Calculated properties

In2Ni2Te (P-6m2) was studied in DFT (PBEsol), where its cell volume V (5 atoms) equals 98.66 Å³.
HfSi₂Ge₃ (P3m1, #156) was studied in PET-OMat-S (machine-learned potential), where its cell volume V (Z = 1) equals 144.3 Å³.
Within DFT (PBE), Co₇Ta₃B₂ (R3̄m, #166) is found to have a cell volume V (hexagonal axes) of 406.1 Å³ and a number of formula units Z of 3.
Within r2SCAN meta-GGA, Sn₁₂Pd₄Ca (Im3̄, #204) is found to have a cell volume V (34 atoms) of 845.9 Å³.